DFT results

Formula & Space group & Case & Theory & Remark & Conduction band minimum below the vacuum level [eV] & observed \\
\hline
TlSe-type InGaTe2 & I4/mcm & (100) surface, 16.5 Å film & DFT-LDA & - & 5.0 & - \\
(100)-oriented CdZn$_2$SSe$_2$ surface & I$\bar{4}$m2 & slab thickness = 4.0 Å & DFT-LDA & - & 3.4 & - \\
(110)-oriented Cu$_2$CdGeTeSe$_3$ surface & Cm & top layer half a layer of Te, then Cd, from the bulk band edges & hybrid DFT (HSE06) & - & 4.2 & - \\
(20$\bar{1}$)-oriented PbGe(PO$_4$)$_2$ surface & C2/c & top layer half a layer of PbO$_2$, then 2 O, from the bulk band edges & DFT (r2SCAN) & - & 3.1 & - \\
(001)-oriented Al$_2$V$_4$O$_9$ surface & C2/c & top layer V, then 3 O, from the bulk band edges & hybrid DFT (HSE06) & - & 2.3 & - \\
Fe(SeO3)F & P21/c & (001) surface, ending in O over Se, from the bulk band edges & hybrid DFT (HSE06) & - & 3.8 & - \\
(100)-oriented Pb$_2$UTeO$_8$ surface & P2$_1$/c & top layer half a layer of Pb, then 2 O, from the bulk band edges & hybrid DFT (HSE06) & - & 2.3 & - \\
(10$\bar{1}$4)-oriented MgPdO$_3$ surface & R3c & top layer O, then Mg, from the bulk band edges & DFT (r2SCAN) & - & 4.9 & - \\
PbFAt & P4/nmm & sheet, 2 layers & r2SCAN+rVV10 & - & 4.2 & - \\
(10$\bar{1}$0)-oriented YScO$_3$ surface & P6$_3$/mmc & top layer ScO$_2$, then Y$_2$O$_2$, from the bulk band edges & hybrid DFT (HSE06) & - & 1.5 & - \\
(101)-oriented CaCuF$_4$ surface & I4/mcm & top layer F, then Cu, from the bulk band edges & hybrid DFT (HSE06) & - & 3.7 & - \\
(1$\bar{1}$0)-oriented Sr$_2$Ni(SeO$_3$)$_3$ surface & P$\bar{1}$ & top layer O, then SeO, from the bulk band edges & r2SCAN+U & - & 2.6 & - \\
(11$\bar{1}$)-oriented FeI$_2$ surface & C2/m & top layer I, then Fe, from the bulk band edges & r2SCAN+U+rVV10 & - & 4.1 & - \\
(0001)-oriented Ba$_2$Mg$_{12}$Sn$_7$ surface & P$\bar{3}$ & top layer BaMg$_6$Sn$_3$, then Sn, from the bulk band edges & hybrid DFT (HSE06) & - & 3.4 & - \\
MoTe$_2$ & - & ultrathin sheet & DFT-LDA & - & 4.2 & - \\
(110)-oriented bixbyite Lu$_2$O$_3$ surface & - & top layer Lu$_4$O$_6$, then O, from the bulk band edges & DFT (r2SCAN) & - & 0.9 & Lu2O3 (Ia-3): surface electron affinity = 2 eV \\
(102)-oriented Al$_2$AsP surface & I$\bar{4}$2d & top layer Al$_2$AsP, then Al$_2$AsP, from the bulk band edges & DFT (r2SCAN) & - & 3.9 & - \\
(100)-oriented AgBiF$_4$ surface & I4$_1$md & slab thickness = 11.5 Å & HLE17 & - & 4.4 & - \\
(100)-oriented Ba$_4$Zr$_3$TiO$_{12}$ surface & I4mm & top layer Zr$_3$TiO$_8$, then Ba$_4$O$_4$, from the bulk band edges & DFT (r2SCAN) & - & 2.9 & - \\
trigonal Na₂ThF₆(11-20) surface & #162 & thickness t = 11.3 Å & r2SCAN-L & - & 1.6 & - \\
(001)-oriented AgPdF$_6$ surface & P$\bar{1}$ & top layer half a layer of Ag, then 3 F, from the bulk band edges & DFT (r2SCAN) & - & 7.7 & - \\
(11$\bar{1}$)-oriented MnTiO$_4$ surface & P2$_1$/c & top layer O, then MnTiO$_2$, from the bulk band edges & hybrid DFT (HSE06) & - & 6.1 & - \\
(001)-oriented anticotunnite Li$_2$O surface & - & slab thickness = 8.7 Å & HSE12s & - & 0.9 & - \\
(0001)-oriented NaDySe$_2$ surface & R$\bar{3}$m & top layer half a layer of Na, then Se, from the bulk band edges & hybrid DFT (HSE06) & 4f levels left out & 1.0 & - \\